crystal  symmetry  method  ΔHf [eV per atom]
FeRhIr2  Pmm2, #25  r²SCAN  -0.07
perovskite KZnF3  Pm-3m  LDA  -2.77
Na3NdEr2Se6  C2/m, #12  r²SCAN+rVV10  -1.98
YPt4CuAl2  R-3m, #166  r²SCAN  -0.95